formula	symmetry	functional	calculated minimum direct energy gap [eV]
Cu2BeSiTe4	I-4	r2SCAN	1.13